Simulation summary

We ran r2SCAN+rVV10 on Y₈GeP₃Te₄ (R3̄m) and found that its optical absorption per unit volume of a small spherical particle in water between 400 and 700 nm is 12 μm²/μm³ and its optical absorption per unit volume of a small spherical particle in water between 700 and 1350 nm is 11 μm²/μm³.
We ran r²SCAN on NaBe₄P₃ (R3̄m) and found that its directionally averaged hole effective mass (harmonic mean) is 0.437 m₀.
We ran r²SCAN on TiVRu₂ (Fm3̄m) and found that its E_f is -0.55 eV atom⁻¹.
We ran r²SCAN on MgGeP2 (I-42d) and found that its r2SCAN electronic dielectric constant is 8.39.